When Hf₃Fe intermetallic (space group Pnma, orthorhombic) is calculated with LDA (remark: doubtful: it includes the strain energy of another functional's geometry), the ΔHf is -0.16 eV per atom.
We ran r2SCAN+rVV10 and r2SCAN on ordered Hg₀.₅Zn₀.₅Se (space group Cm, monoclinic) (remark: signs depend on the cell's orientation) and found that its piezoelectric constant d31 is 1.0 pC/N, its piezoelectric constant d32 is -3.7 pC/N, its piezoelectric constant d33 is 2.2 pC/N and its piezoelectric constant d35 is -7.0 pC/N.